face-centered cubic cobalt
functional: DFT-LDA
unit-cell volume (4 atoms): 40.22 Å³

PbAs$_{2}$O$_{6}$ in P$\bar{3}$1m
functional: PET-OMat-S (machine-learned potential)
cell volume V: 119.3 Å³
number of atoms in the cell: 9